{"formula": "Ga4As3N", "sg": "P-43m", "xc": "r2SCAN", "closest Ga–N contact distance [angstrom]": 2.07, "closest Ga–As contact distance [angstrom]": 2.42}